Calculated properties

According to HSE06 on a learned potential's paths, O migration by the vacancy mechanism in rutile GeO2 (P42/mnm) (charge: -2, path: the easiest) has a migration barrier of 1.68 eV.